orthorhombic Cs2O2 (Immm, orthorhombic) by AFQMC on cohesion (against r²SCAN) => correction by AFQMC to the cohesive energy 0.03 eV per atom